{"formula": "Au5CdPd6", "sg": "P2/m, #10", "xc": "rev-vdW-DF2", "remark": "doubtful: it includes the strain energy of another functional's geometry", "formation energy from the elements [eV/atom]": -0.14}
{"formula": "AlLaZn3", "sg": "I4mm, #107", "xc": "r2SCAN+D3(BJ)", "remark": "doubtful: it includes the strain energy of another functional's geometry", "formation energy from the elements [eV/atom]": -0.41}
{"formula": "CoLa2Si2", "sg": "C2/m, #12", "xc": "DFT (r2SCAN)", "formation energy from the elements [eV/atom]": -0.63}
{"formula": "CaPaRb2Te4", "sg": "P2/m, #10", "xc": "r2SCAN+rVV10", "formation energy from the elements [eV/atom]": -1.43}
{"formula": "NSSb", "sg": "P21/c, #14", "xc": "r2SCAN+rVV10", "formation energy from the elements [eV/atom]": -0.10}
{"formula": "C11H8Cl2N2O2", "sg": "P-1, #2", "xc": "r2SCAN+rVV10", "formation energy from the elements [eV/atom]": -0.14}
{"formula": "CrNiPt2", "sg": "I4/mmm, #139", "xc": "DFT (r2SCAN)", "formation energy from the elements [eV/atom]": -0.30}
{"formula": "Be3Se4Zn", "sg": "Cm, #8", "xc": "r2SCAN+rVV10", "formation energy from the elements [eV/atom]": -0.89}